Calculated properties

| Formula | Space group | System | Method | Remark | Result | experimental value |
|---|---|---|---|---|---|---|
| ZrPtS3Te | P3m1 | - | rVV10 | without LO-TO splitting | highest zone-center phonon frequency 317 cm⁻¹ | - |
| M′-type samarium tantalate | - | at 600 kelvin | r2SCAN | - | median free path (heat carriers) 14 nm; median speed (heat carriers) 2.8 km/s; median lifetime (heat carriers) 4.5 ps | - |
| Ir3S8(11-20) slab | R-3 | outermost layer S, subsurface S and Ir2S2 | r2SCAN | - | work function 5.5 eV | - |
| YZnPO | R-3m | - | PET-MAD-S 1.6+D3(BJ) (machine-learned potential) | - | lowest optical phonon at the zone centre (negative if imaginary) 91.19 cm⁻¹ | - |
| SrY2S4 | Cmcm | Li atom occupying a Sr lattice site, under the most favorable growth conditions for the defect | r²SCAN+rVV10 with HSE06 band edges | - | formation energy with Fermi level at valence band top (charge +1) 0.35 eV; formation energy with Fermi level at valence band top (charge -1) 1.98 eV | - |
| MgInAlTe4 | I-4 | Al-site vacancy | r²SCAN+rVV10 with HSE06 band edges | - | zero phonon line (electron capture at charge 0) 1.34 eV; relaxation energy (electron capture at charge 0) 0.68 eV; mean phonon energy (electron capture at charge 0) 14 meV; lower bound on the Huang Rhys factor (electron capture at charge 0) 49.0; classical barrier to nonradiative capture (electron capture at charge 0) 0.16 eV; emission peak if radiative (electron capture at charge 0) 0.67 eV | - |
| arsenopyrite-type RuSbTe | - | Ru-site vacancy | r²SCAN with HSE06 band edges | further charges may be stable | zero phonon line (electron capture at charge +1) 0.56 eV; relaxation energy (electron capture at charge +1) 0.08 eV; emission peak if radiative (electron capture at charge +1) 0.47 eV; emission width at 300 K (electron capture at charge +1) 0.15 eV | - |
| LaRhIn | P-62m | - | r2SCAN | - | electron phonon coupling lambda 0.78; three lowest branches share of lambda 29 %; superconducting temperature 3.3 K; superconducting temperature anisotropic 3.3 K; superconducting temperature by McMillan's formula 3.5 K; superconducting temperature by Allen and Dynes formula 3.6 K | - |
| EuIr2 | Fd-3m | - | PBEsol | - | plasma energy (carriers by spin, majority) 2.2 eV; states at Fermi level (carriers by spin, majority) 1.45 per eV per atom; electron phonon coupling lambda (carriers by spin, majority) 0.71; transport electron phonon coupling (carriers by spin, majority) 0.76; plasma energy (carriers by spin, minority) 2.5 eV; states at Fermi level (carriers by spin, minority) 0.23 per eV per atom | - |
| tetracalcium phosphate (Ca4O(PO4)2) | - | - | r2SCAN | - | formation energy -3.1 eV per atom | formation enthalpy = -4760 kJ/mol |
| Sc3GeN | P4/mbm | - | r2SCAN | - | volume 17 Å³ per atom | - |
| stannite Cu2HgSiTe4 | I-42m | paired Cu-on-Hg and Hg-on-Cu antisites, charge: 0 | r²SCAN+rVV10 | - | energy to exchange two nearby atoms 0.31 eV | - |
| CsCdP3O9 | Pnma | at 300 K | r2SCAN | - | frequency below which heat is carried (50%) 36 cm-1 | - |
| RbLa2Br7 | Cmmm | - | r²SCAN+rVV10 | - | band centre from the valence band top (filled shells, Br 4p) -1.67 eV | - |
| LaSiO | C2/m | - | r2SCAN | - | formation energy -2.3 eV per atom | - |
| Zr3AlC | Pm-3m | using the Ti3AlC cell parameters | LAK | - | density of states within about 0.2 eV of the Fermi level 0.293 states/eV per atom | - |
| ErCu4Cd | F-43m | - | r2SCAN | - | colour CIELAB (L*) 85; colour CIELAB (a*) 0.00; colour CIELAB (b*) 11; colour CIELAB (C*) 11 | - |
| AsPTe3 | Cm | - | HSE06+D3(BJ) | - | mean electron effective mass 0.24 electron masses | - |
| V2TiWS8 | Pmm2 | - | HSE06+D3(BJ) | - | density of states within about 0.4 eV of the Fermi level 0.142 states/eV per atom; spin polarisation near the Fermi level 26.22 %; largest spin moment on one atom 0.929 μB | - |
| K4SnO4 | P-1 | F on O's site, site 2i at 0.03 0.8 0.88, in the growth that favours it most | r²SCAN with HSE06 band edges | further charges may be stable | formation energy with Fermi level in mid gap 0.43 eV | - |
| Ru2FeSi | P4/mmm | - | r2SCAN | - | log moment slope with log volume 0.59; hydrostatic bulk modulus 265 GPa | - |
| Mn2CoRh5Al8 | I4/mmm | - | PBEsol | - | net magnetic moment 0.2 μB per atom | - |
| Nb2W | I4/mmm | - | r2SCAN | - | elastic constant (C11) 321 GPa; elastic constant (C12) 169 GPa; elastic constant (C13) 154 GPa; elastic constant (C33) 306 GPa; elastic constant (C44) 30.0 GPa; elastic constant (C66) 26.6 GPa | - |
| SrAgScS3 | P21/m | hole-type charge carriers | HSE06 + spin-orbit coupling | - | Seebeck coefficient at 600 K (doping 1e+18 per cm³) 604 μV/K; Seebeck coefficient at 600 K (doping 1e+19 per cm³) 407 μV/K; Seebeck coefficient at 600 K (doping 1e+20 per cm³) 216 μV/K; Seebeck coefficient at 600 K (doping 1e+21 per cm³) 49 μV/K | - |